Calculated properties

We ran r2SCAN+rVV10 on amorphous Si₂₅.₄Ca₉.₇Mg₂.₂O₆₂.₇ (remark: a learned potential made the glass) and found that its density is 2.564 g/cc, its Young's modulus is 66.423 GPa, its mean coordination of the cations is 4.551, its average bond length is 1.907 angstrom and its energy of formation is -3.083 eV per atom. We ran MS-PBEl on gallium at the tin position (GaSn) (next to 4 Sn) in ordered Si₀.₅Sn₀.₅ (#119) (substituted fraction x = 1/25) and found that its electronic DOS in a window of about ±0.4 eV centered on the Fermi energy is 0.107 states/eV per atom. We ran r2SCAN meta-GGA on VRh3 on β-Ga2O3(100) and found that its specific interfacial energy is 2.43 J/m2. When B₃Al₄As₆Sb (#44) is calculated with r2SCAN meta-GGA, the calculated energy gap is 0.2 eV. When BaCuBi₂ (#63) is calculated with r2SCAN+rVV10, the Ba 5d PDOS at E_F (states/eV/Ba atom) is 0.22, the Cu 3d PDOS at E_F (states/eV/Cu atom) is 0.11, the Bi 6s PDOS at E_F (states/eV/Bi atom) is 0.036 and the Bi 6p PDOS at E_F (states/eV/Bi atom) is 0.43. When ordered SrIr₂Sb₀.₅As₁.₅ (#115) is calculated with r2SCAN meta-GGA, the ρ × λ (worst axis) is 52.6 ×10⁻¹⁶ Ω m². When IrPd2Pt (P4mm) is calculated with r2SCAN meta-GGA, the net magnetization is 0.17 T and the spin polarisation P(E_F) is 11 %. When Sr4Au3Bi (I4/mmm) is calculated with r2SCAN meta-GGA, the CIELAB lightness L* is 81, the a* value is -3, the b* is 9 and the chroma (C*_ab) is 10. We ran HSEsol on HfTaWMo (#47) (keeping the TiTaWMo lattice) and found that its electronic DOS in a window of about ±0.2 eV centered on the Fermi energy is 0.904 states/eV per atom and its mean carrier speed at the Fermi energy is 6.403 10⁵ m/s. We ran HSE06 hybrid DFT on NaAuCl6 (C2/m) and found that its calculated direct band gap is 3.11 eV, its calculated SOC-corrected band gap is 3.06 eV and its calculated minimum direct band gap with spin-orbit coupling is 3.12 eV. When NpSb (P4/mmm) is calculated with HSE06 hybrid DFT (remark: doubtful: it relaxed to a cell whose proportions differ from the given one's by over 8%), the calculated energy gap is 0.0 eV. When RbNb₃O₆(TeO₃)₂ (#57) is calculated with r2SCAN shifted to the HSE06 gap, the direct absorption edge (α = 1 μm⁻¹) is 4.19 eV, the calculated excess of the optical onset over the energy gap is 0.33 eV, the direct absorption edge (α = 10 μm⁻¹) is 4.73 eV, the optical absorption coefficient for vertical transitions at a wavelength of 589 nm is 0.00 per μm and the ideal solar cell efficiency for a 0.5 μm thick absorber with direct absorption only is 0.0 %. When Pr₃Rh₂Tl₃ (#189) is calculated with r2SCAN meta-GGA, the E_form is -0.6 eV per atom. We ran r2SCAN with spin–orbit coupling on hole carriers in TlSb₄F₁₃ (#82) (remark: The holes are so heavy that they may hop rather than move in bands, which the calculation assumes) and found that its S (900 K, doping 1e+18 cm⁻³) is 791 uV/K, its S (900 K, doping 1e+19 cm⁻³) is 593 uV/K, its S (900 K, doping 1e+20 cm⁻³) is 394 uV/K and its S (900 K, doping 1e+21 cm⁻³) is 194 uV/K. When Mg₂Ni₂Zn (#127) is calculated with r2SCAN meta-GGA, the R at λ = 450 nm is 48 %, the R at λ = 550 nm is 58 %, the R at λ = 633 nm is 57 % and the R at λ = 650 nm is 57 %. When V₂GaC (#194) is calculated with r2SCAN meta-GGA, the R at λ = 450 nm is 52 %, the R at λ = 550 nm is 51 %, the R at λ = 633 nm is 48 % and the R at λ = 650 nm is 47 %. When ordered Rb₂S₀.₅Se₀.₅ (#123) ((001) plane strained biaxially by +0.5%) is calculated with DFT (PBEsol), the lowest optical phonon frequency at Γ (imaginary shown as negative) is 47.67 cm⁻¹, the direction-averaged optical dielectric constant is 3.338, the mean long-wavelength refractive index is 1.827 and the optical anisotropy Δn (n_e − n_o) is 0.000. When D022 vanadium trialuminide (#139) is calculated with PBE0, the a is 3.729 angstrom and the unit-cell parameter c is 8.244 angstrom. When VAl3 (I4/mmm) is measured, a = 3.78, c = 8.321 Å (D022). We ran PET-OMat-S (machine-learned potential) on Ga5AgSeS7 (R3m) and found that its c11 is 107.8 GPa, its c12 is 58.39 GPa, its c13 is 38.85 GPa, its c33 is 122.9 GPa and its c44 is 11.34 GPa. When Eu₂H₃Cl (#164) ((0001) plane strained biaxially by +2.4%) is calculated with HSE06 hybrid DFT, the calculated energy gap is 1.4 eV. We ran r2SCAN meta-GGA on YAlCO (P63mc) and found that its vib. free energy (50 K) is 70 meV atom⁻¹, its vib. free energy (100 K) is 69 meV atom⁻¹, its vib. free energy (200 K) is 62 meV atom⁻¹, its vib. free energy (298 K) is 48 meV atom⁻¹, its vib. free energy (600 K) is -30 meV atom⁻¹ and its vib. free energy (1000 K) is -188 meV atom⁻¹. We ran r2SCAN meta-GGA on YPt₂In (#11) and found that its density of electronic states at ε_F is 0.43 per eV per atom. We ran r2SCAN meta-GGA on Ag₂GeS₃ (#44) and found that its electron occupation of the 4d subshell per silver atom is 9.8, its mean energy of the filled silver 4d states measured from the valence band edge is -3.49 eV, its electron occupation of the 4s subshell per germanium atom is 1.2, its mean energy of the filled germanium 4s states measured from the valence band edge is -10.77 eV, its electron occupation of the 4p subshell per germanium atom is 2.1 and its electron occupation of the 3p subshell per sulfur atom is 4.7. When Mg vacancy in Na4MgTeO6 (C2) is calculated with r2SCAN with HSE06 band edges, the E(−1/−2) - E_VBM is 2.64 eV and the E_CBM - E(−1/−2) is 1.97 eV.